## 2H-SiC, +2.25% shear strain between [0001] and [11-20]
RPBE results
electron effective mass: 0.37 electron masses
lab value: unstrained SiC (α, P63mc): electron mass 0.6 m_e (averaged effective mass)

## NaNCO [R3m]
LDA results
electron effective mass: 0.64 electron masses

## cubic BAs [F-43m], +1.6% biaxial strain in the (111) plane, other dimensions held
MS2 results
electron effective mass: 0.30 electron masses

## LiBGeO4 [I-4], +1.6% biaxial strain in the (001) plane
r2SCAN+rVV10 results
electron effective mass: 0.58 electron masses

## K2Ti(BO3)2 [R-3m]
r2SCAN results
electron effective mass: 1.74 electron masses

## ScSI [Pmmn]
r2SCAN+D4 results
electron effective mass: 1.95 electron masses

## PtSnS4 [C2/m], two-dimensional structure, 1 layer
r2SCAN+D3(BJ) results
electron effective mass: 0.50 electron masses

## Li8HfO6 [R-3]
r2SCAN results
electron effective mass: 2.12 electron masses